(O2)Te16O32F30 (P1) by HSE06 hybrid DFT (remark: the magnetic order is undecided) => magnetic moment per atom 0.0 μB/atom